Cd2BaSbAs (P3m1); r²SCAN+rVV10; average partial charge on barium by Bader partitioning 1.32 e; average partial charge on cadmium by Bader partitioning 0.41 e; average partial charge on antimony by Bader partitioning -0.98 e; average partial charge on arsenic by Bader partitioning -1.16 e